DFT results

## CaCP2 in R-3m
r²SCAN results
volume of the unit cell (hexagonal axes, Z = 3): 324.4 Å³
volume per atom: 27.03 Å³

## Al5Hf2Si in P-4m2, No. 115
r²SCAN results
volume of the unit cell: 132.0 Å³
number of atoms in the cell: 8

## MoRu2 in C2/c, No. 15
MACE-MPA-0 (machine-learned potential) results
volume of the unit cell (12 atoms): 174.6 Å³

## O12Sc4TiZr2 in R-3, No. 148
GGA-PBE results
volume of the unit cell (hexagonal axes, Z = 3): 669.5 Å³

## FePd in R-3m, No. 166
GGA-PBEsol results
volume of the unit cell (hexagonal axes): 79.80 Å³
number of formula units Z: 3

## Ga3Sc5 in P63/mcm, No. 193
PBE+D3 results
volume of the unit cell: 324.5 Å³
number of formula units Z: 2
volume per atom: 20.28 Å³

## CsCaHgCl5 in C2/c
r²SCAN+rVV10 results
volume of the unit cell (Z = 4): 1025 Å³

## N5Nb2Ti3 in I4/mmm, No. 139
GGA-PBEsol results
volume of the unit cell: 196.3 Å³
number of atoms in the cell: 20

## CaCo2Si2 in I4/mmm, No. 139
rSCAN results
volume of the unit cell (10 atoms): 147.5 Å³

## Ba10CuO30W5Zn4 in P-1, No. 2
r²SCAN+U results
volume of the unit cell: 671.0 Å³
number of atoms in the cell: 50

## wurtzite HgS
rev-vdW-DF2 results
volume of the unit cell (4 atoms): 105.7 Å³

## Er8FeGe2Sb4 in I-42m, No. 121
GGA-PBE results
volume of the unit cell (Z = 2): 732.6 Å³
volume per atom: 24.42 Å³

## LaAlP2O6 in R-3m
r²SCAN+D4 results
volume of the unit cell (hexagonal axes): 342.6 Å³
number of formula units Z: 3

## CGeHfSn in R3m, No. 160
LDA results
volume of the unit cell (hexagonal axes): 463.8 Å³
number of atoms in the cell: 24
volume per atom: 19.32 Å³

## C10H7BF2 in P21/c, No. 14
r²SCAN+rVV10 results
volume of the unit cell: 773.6 Å³
number of formula units Z: 4

## Mn2BiSe in C2/m
HSEsol results
volume of the unit cell (Z = 2): 177.0 Å³

## Mn2S5SiZn in Pmn21, No. 31
r²SCAN+rVV10 results
volume of the unit cell (Z = 8): 1433 Å³
volume per atom: 19.90 Å³

## AgCs2S4V in Fddd, No. 70
GGA-PBEsol results
volume of the unit cell (Z = 8): 1912 Å³

## Hg2Se3TeZn2 in C2, No. 5
HSE results
volume of the unit cell: 438.8 Å³
number of formula units Z: 2

## CaCrF6 in R-3, No. 148
r²SCAN+rVV10 results
volume of the unit cell (hexagonal axes, Z = 3): 320.1 Å³
volume per atom: 13.34 Å³

## I10PtY6 in P-1, No. 2
r²SCAN+rVV10 results
volume of the unit cell: 626.8 Å³
number of formula units Z: 1
volume per atom: 36.87 Å³

## Ba2GaAl7 in P-4m2
HSE results
volume of the unit cell (10 atoms): 233.5 Å³

## CdI2 in P42/nmc, No. 137
r²SCAN+rVV10 results
volume of the unit cell: 243.8 Å³
number of formula units Z: 2

## β-B4O7Sn
r²SCAN results
volume of the unit cell: 205.0 Å³
number of formula units Z: 2